Calculated properties

CaBeAsH (#166) by DFT (r2SCAN) → As 4s orbital occupancy per atom 1.4, DOS-weighted average of E − E_VBM over occupied As 4s states -10.50 eV, As 4p orbital occupancy per atom 4.2, DOS-weighted average of E − E_VBM over occupied As 4p states -2.16 eV, H 1s orbital occupancy per atom 1.3, DOS-weighted average of E − E_VBM over occupied H 1s states -4.91 eV
Gd2Pd2Pb (#127) by DFT (r2SCAN) → elastic constant C11 131 GPa, elastic constant C12 65.4 GPa, elastic constant C13 69.7 GPa, elastic constant C33 117 GPa, elastic constant C44 35.1 GPa, elastic constant C66 34.7 GPa
ZnGa3Sb4 (#121) by r2SCAN+rVV10 → bare Drude plasma energy 3.72 eV, energy of the lowest-lying plasmon 14.25 eV, fraction of incident sunlight absorbed by an opaque specimen 63 %, daylight transmission at 10 nm thickness 43 %, bandwidth of hyperbolic dispersion 0.00 eV, absorptive part ε_2 of the interband dielectric function averaged from 800 to 2500 nm 5.2
Sr2Hf3O8 (#12), at 600 K by DFT (r2SCAN) → phonon thermal conductivity in the a direction inside one 100 nm grain 1.8 W/mK, b-axis lattice thermal conductivity of a single 100 nm grain 2.7 W/mK, c-axis lattice thermal conductivity of a single 100 nm grain 3.0 W/mK
Cd4ZnSe2Te3 (#44) by AM05 → volume 31 A^3/atom
Hg6S5Se (#12) by DFT (PBEsol) → volume 21 A^3/atom
monoclinic ScOF (#14) by DFT (r2SCAN) → theoretical density 3.87 g cm⁻³, energy relative to competing phases -28 meV/atom, atomisation energy per atom 6.66 eV/atom
Sr3Ga2Al3 (#194) by DFT (r2SCAN) → Sr 4d contribution to N(E_F) in states per eV per Sr atom 0.36, Ga 4s contribution to N(E_F) in states per eV per Ga atom 0.029, Ga 4p contribution to N(E_F) in states per eV per Ga atom 0.45, Al 3p contribution to N(E_F) in states per eV per Al atom 0.27
Y4Ag3Zn (#123), +2% biaxial strain in the (001) plane by PET-MAD-S 1.6 (machine-learned potential) → volume 24 A^3/atom
SrAl4Te7 (Pmn21) by r2SCAN+rVV10 → m_e* (DOS) 0.77 mₑ, conduction band effective density of states N_c at 300 K 1.7e+19 cm^-3, energy separation between the two lowest conduction bands 0.41 eV, m_h* 1.4 mₑ, hole DOS mass m_dh 2.5 mₑ, 300 K effective density of valence-band states N_V 9.8e+19 cm^-3
In3Al3N2Sb4 (P3m1) by PET-MAD-S 1.6 (machine-learned potential) (remark: without LO-TO splitting) → highest optical phonon frequency at Γ 690 cm-1
hexagonal C (0001) on top of orthorhombic Sr2Si (001) by r2SCAN+rVV10 → smallest cross-interface atomic separation 2.96 angstrom, interfacial dipole 1.60 eV
K2O6IBr (#160) by SCAN → effective mass of electrons 0.52 mₑ
B2 YbCd by DFT (r2SCAN) → formation energy per atom -0.4 eV/atom
hexagonal Mn3Ge (#194), +2.4% biaxial strain in the (11-20) plane by r2SCAN+rVV10 → total magnetic moment per atom 2.7 μ_B/atom [measured: unstrained Mn3Ge (D0_22, I4/mmm): saturation moment per atom 0.23 μB (298 K, composition Mn3.4Ge)]
antiperovskite Mn3InN (Pm-3m) by DFT (r2SCAN) → Mn 3d orbital occupancy per atom 5.5, band center ε_3d − E_F of occupied Mn states -3.21 eV, In 5s orbital occupancy per atom 1.4, band center ε_5s − E_F of occupied In states -6.62 eV, In 5p orbital occupancy per atom 2.8, band center ε_5p − E_F of occupied In states -3.25 eV
V2Au (C2/m), -2.4% uniaxial strain along [001] by DFT (PBEsol) → calculated energy band gap 0.0 eV
Na5SiAs3 (P21/c) by DFT (r2SCAN) → mean Na Bader volume 10.6 Å^3, mean Si Bader volume 15.0 Å^3, mean As Bader volume 45.4 Å^3
Pb2ZrO2Se2 (I4/mmm) by DFT (r2SCAN) → reciprocal of the direction-averaged inverse hole effective mass 0.281 mₑ
LiTaOsGe (F-43m) by PET-OMat-S (machine-learned potential) → polycrystalline P-wave velocity 4.829 km s⁻¹, v_t (polycrystal) 2.596 km s⁻¹, Θ_D (elastic) 353.3 K
Y3Mg3Pd2Pt (#189) by DFT (r2SCAN) → DOS at E_F with SOC 0.76 per eV per atom
Cr3Mn5 (Cmmm) by DFT (r2SCAN) → spectral position of the reflectivity minimum 600 nm, reflectance at the dip 29 %
Ba5AgAu2 (#140) by DFT (r2SCAN) → number of interstitial electrons per formula unit 0.04
KLiCdS2 (#156) by DFT (r2SCAN) → theoretical density 3.172 g cm⁻³, average nearest-neighbour interatomic distance 2.643 angstrom, a-axis lattice constant 4.193 angstrom, length of lattice vector c 7.651 angstrom, mean bond length between the K site and its 18 nearest neighbours 3.715 angstrom